r2SCAN gives Na6ZrO5 (I4mm, tetragonal) an effective mass of holes in the a–b plane of 3.1 m₀ and a hole effective mass along the c axis of 9.3 m₀.

r2SCAN+U+rVV10 gives KAgCrCl6 (C2, monoclinic) a hole effective mass along the b axis of 8.1 m₀ and a hole eff. mass (15° from a) of 25 m₀.